PdIrZr2 (space group Amm2) / r²SCAN / bulk elastic modulus: 166 GPa
Zn2SnO4 (space group P4122) / r²SCAN / √⟨u²⟩ per Cartesian component for Zn at 298 K: 0.078 angstrom / √⟨u²⟩ per Cartesian component for Sn at 298 K: 0.062 angstrom / √⟨u²⟩ per Cartesian component for O at 298 K: 0.075 angstrom
P-4m2 InGaP2 (112) [zincblende (110)] on F-43m SiGe (110), fit 2 / r2SCAN+rVV10 (remark: not checked against measurements) / valence band discontinuity ΔEv (positive if higher in InGaP2): -0.60 eV / conduction band discontinuity ΔEc (positive if higher in InGaP2): 0.10 eV
Bi2SbTe3 (space group P-3m1), -4.5% uniaxial strain along [0001] / r2SCAN+D3(BJ) / cell parameter a: 4.439 angstrom / lattice constant c: 23.39 angstrom / density ρ: 7.677 g cm⁻³ / average distance from each atom to its closest neighbor: 3.074 angstrom / smallest first-neighbour distance of tellurium: 3.060 angstrom / largest Te–ligand distance in the first coordination shell: 3.247 angstrom
hexagonal La2O3 (space group P-3m1), vacancy of O next to a vacancy of O / HSE (remark: v_O–v_O(+4) may not be converged) / binding energy Eb (Fermi level at the host's own trapped hole's level, positive if bound): -0.80 eV / binding energy Eb (Fermi level in the middle of the gap, positive if bound): -0.80 eV
AgIO3 (space group Pca21) / HSE06+D3 / calculated Eg: 3.97 eV; vs observed: band gap 3.4 eV (approximate value)
ZnNiDy (space group P-62m) / r²SCAN / ρ × λ (worst axis): 18.7 ×10⁻¹⁶ Ω m²
(100) Ga4Sr3 surface (space group Immm), 10.7 Å slab / MACE-MPA-0 (machine-learned potential) / surface energy: 0.66 J m-2